Simulation summary

Formula; Space group; System; Theory; Remark; Tensile surface stress averaged over directions [N/m]
(0001)-oriented CoPdSb2 surface; P-3m1, #164; terminated by half a layer of Pd over Sb; DFT (r2SCAN); -; 1.1
(100)-oriented Ag3Sn surface; Fm-3m, #225; terminated by half a layer of Ag over AgSn; DFT (r2SCAN); -; 1.0
(101)-oriented Ruddlesden-Popper Sr3Fe2O7 surface; -; terminated by half a layer of O over FeO, O and Sr; DFT (r2SCAN); -; 1.0
LaRhIn5; P4/mmm; (101) surface, ending in half a plane of La over In; DFT (r2SCAN); -; 1.5
(201)-oriented TlF surface; Pbcm, #57; terminated by Tl over F, Tl and F; r2SCAN+rVV10; -; 0.1
(011)-oriented CsSmMnSe3 surface; Cmcm, #63; terminated by Mn over Se; r2SCAN+rVV10; 4f levels left out; 0.3
(101)-oriented Sn2Te3 surface; Pnma, #62; terminated by half a layer of Te over Te, half a layer of Te and Sn; r2SCAN+rVV10; -; 0.5
(001)-oriented Na4FeO4 surface; P-1, #2; terminated by Na over O; r2SCAN+U; -; 0.3
CaPtAl; Pnma; (100) surface, ending in Ca over Al; DFT (r2SCAN); -; 1.9
(10-10)-oriented Ta4AlC3 MAX phase surface; -; terminated by Al (out of Ta4Al) over 4 Ta (out of Ta4Al) and 6 C; DFT (r2SCAN); -; 2.1
(111)-oriented Co2GaAl surface; P4/mmm, #123; terminated by Co2GaAl over Co2GaAl; DFT (r2SCAN); -; 2.8
(110)-oriented Y3GaN surface; Pm-3m, #221; terminated by half a layer of Y over YGaN; DFT (r2SCAN); -; 2.1
(110)-oriented Ca3Ni4In4 surface; I-43m, #217; terminated by half a layer of Ca over In; DFT (r2SCAN); -; 1.1
(10-110)-oriented ScTa4C5 surface; R-3m, #166; terminated by ScTa4C5 over ScTa4C5; DFT (r2SCAN); -; 3.7
(100)-oriented cubic Laves phase TmIr2 surface; -; terminated by half a layer of Ir over Tm; DFT (r2SCAN); -; 2.4
(111)-oriented MnRu surface; Pm-3m, #221; terminated by half a layer of Ru over Mn; DFT (r2SCAN); -; 1.7
MgZr2Ti; P4/mmm; (101) surface, ending in half a plane of Ti over Zr; DFT (r2SCAN); -; 1.7
(10-10)-oriented Y2Ru3Ir surface; P6_3/mmc, #194; terminated by Y2Ru over 2 Ru; DFT (r2SCAN); -; 3.8
(001)-oriented Pr9Ga4 surface; I4/m, #87; terminated by Pr9Ga4 over Pr9Ga4; DFT (r2SCAN); -; 1.1
La2IrO5; I4/m; (210) surface, ending in LaO over IrO3; DFT (r2SCAN); -; 0.6
(100)-oriented Sc3Se2S2 surface; C2/m, #12; terminated by half a layer of Sc over SeS; DFT (r2SCAN); -; -0.4
Cu2ZnSnTe2Se2; C2; (001) surface, ending in half a plane of Zn over Te; r2SCAN+rVV10; -; 0.1
CaGaSn; P63/mmc; (10-10) surface, ending in 0.5 Ca (out of 2 Ca) over Ga (out of GaSn), Sn (out of GaSn), 1.5 Ca (out of 2 Ca) and GaSn; DFT (r2SCAN); -; 1.0
(001)-oriented tetragonal WSi2 surface; -; terminated by Si over W; DFT (r2SCAN); -; 0.7